Simulation summary

When U3Cu3Sb4 in #220 is calculated with DFT (r2SCAN), the DOS(EF) is 0.045 per eV per atom.

When Er6Co2Ga in Immm is calculated with DFT (r2SCAN), the DOS(EF) is 0.69 per eV per atom.

When Zr2SbAs in #160 is calculated with DFT (r2SCAN), the DOS(EF) is 0.10 per eV per atom.

We ran DFT (r2SCAN) on CaLa5Ga6 in #65 and found that its DOS(EF) is 0.53 per eV per atom.

When Cu2Sn3 in #167 is calculated with DFT (r2SCAN), the DOS(EF) is 0.39 per eV per atom.

When Ba6P2NS in #14 is calculated with r2SCAN+rVV10, the DOS(EF) is 0.27 per eV per atom.

When Ag2(PF6)F2 in #164 is calculated with DFT (r2SCAN), the DOS(EF) is 0.081 per eV per atom.

We ran DFT (r2SCAN) on Zr6GaSn in #200 and found that its DOS(EF) is 0.89 per eV per atom.

We ran DFT (r2SCAN) on antifluorite Ir2P and found that its DOS(EF) is 0.25 per eV per atom.

When Pd4Zn in Fdd2 is calculated with DFT (r2SCAN), the DOS(EF) is 1.03 per eV per atom.

We ran DFT (r2SCAN) on U4PSe3 in #10 and found that its DOS(EF) is 0.54 per eV per atom.

When Ca2Cu3AgGa4 in #115 is calculated with DFT (r2SCAN), the DOS(EF) is 0.45 per eV per atom.

When Zr3Ni12Ga in #123 is calculated with DFT (r2SCAN), the DOS(EF) is 0.34 per eV per atom.

When Pd8SnSi2 in C2/m is calculated with DFT (r2SCAN), the DOS(EF) is 0.35 per eV per atom.

We ran DFT (r2SCAN) on CeCu2Ge2 in #139 and found that its DOS(EF) is 0.31 per eV per atom.

We ran DFT (r2SCAN) on RuCuSn4 in #140 and found that its DOS(EF) is 0.44 per eV per atom.

We ran DFT (r2SCAN) on GdThPd2 in #38 and found that its DOS(EF) is 0.72 per eV per atom.

We ran DFT (r2SCAN) on Sr3In2Al in #62 and found that its DOS(EF) is 0.52 per eV per atom.

When Nb2Ru5GaSi2 in #127 is calculated with DFT (r2SCAN), the DOS(EF) is 0.29 per eV per atom.

When Sc4SbTe3 in #65 is calculated with r2SCAN+rVV10, the DOS(EF) is 0.61 per eV per atom.

When FeCrGeSe4 in P4122 is calculated with DFT (r2SCAN), the DOS(EF) is 0.17 per eV per atom.

When In5Sb in #189 is calculated with DFT (r2SCAN), the DOS(EF) is 0.53 per eV per atom.

When HgGaSbTe in R3m is calculated with r2SCAN+rVV10, the DOS(EF) is 0.002 per eV per atom.

We ran DFT (r2SCAN) on Ca2PtAu3Sn4 in #115 and found that its DOS(EF) is 0.42 per eV per atom.